First-principles data

| Formula | Symmetry | Theory | Result |
|---|---|---|---|
| C10H10Cl2N2O | P-1 | r²SCAN + spin-orbit coupling | spin-orbit-induced spin splitting in the valence band 0.00 meV; spin-splitting coefficient αVB 0.00 eV Å; magnitude of the conduction-band spin splitting 0.00 meV; spin-splitting coefficient α for conduction electrons 0.00 eV Å |
| C17H16O5 | P-1 | r²SCAN + spin-orbit coupling | spin-orbit-induced spin splitting in the valence band 0.00 meV; spin-splitting coefficient αVB 0.00 eV Å; magnitude of the conduction-band spin splitting 0.00 meV; spin-splitting coefficient α for conduction electrons 0.00 eV Å |
| KCaYBr6 | P-31c | r²SCAN + spin-orbit coupling | spin-orbit-induced spin splitting in the valence band 0.00 meV; spin-splitting coefficient αVB 0.00 eV Å; magnitude of the conduction-band spin splitting 0.00 meV; spin-splitting coefficient α for conduction electrons 0.00 eV Å |
| C18H16N2S4 | P21/c | r²SCAN + spin-orbit coupling | spin-orbit-induced spin splitting in the valence band 0.00 meV; spin-splitting coefficient αVB 0.00 eV Å; magnitude of the conduction-band spin splitting 0.00 meV; spin-splitting coefficient α for conduction electrons 0.00 eV Å |
| Cd2Ge3O8 | C2/m | r²SCAN + spin-orbit coupling | spin-orbit-induced spin splitting in the valence band 0.00 meV; spin-splitting coefficient αVB 0.00 eV Å; magnitude of the conduction-band spin splitting 0.00 meV; spin-splitting coefficient α for conduction electrons 0.00 eV Å |
| CsKO | R3m | r²SCAN + spin-orbit coupling | spin-orbit-induced spin splitting in the valence band 28 meV; magnitude of the conduction-band spin splitting 0.00 meV; spin-splitting coefficient α for conduction electrons 0.15 eV Å |
| TlHgZrF7 | Cmcm | r²SCAN + spin-orbit coupling | spin-orbit-induced spin splitting in the valence band 0.00 meV; spin-splitting coefficient αVB 0.00 eV Å; magnitude of the conduction-band spin splitting 0.00 meV; spin-splitting coefficient α for conduction electrons 0.00 eV Å |
| RbVWO6 | P312 | r²SCAN + spin-orbit coupling | spin-orbit-induced spin splitting in the valence band 0.00 meV; spin-splitting coefficient αVB 0.10 eV Å; magnitude of the conduction-band spin splitting 78 meV |
| bismuth tungstate (Bi2WO6) | Aea2 | r²SCAN + spin-orbit coupling | spin-orbit-induced spin splitting in the valence band 2 meV; magnitude of the conduction-band spin splitting 170 meV; spin-splitting coefficient α for conduction electrons 0.62 eV Å |
| KYPo2 | R-3m | r²SCAN + spin-orbit coupling | spin-orbit-induced spin splitting in the valence band 0.00 meV; spin-splitting coefficient αVB 0.00 eV Å; magnitude of the conduction-band spin splitting 0.00 meV; spin-splitting coefficient α for conduction electrons 0.00 eV Å |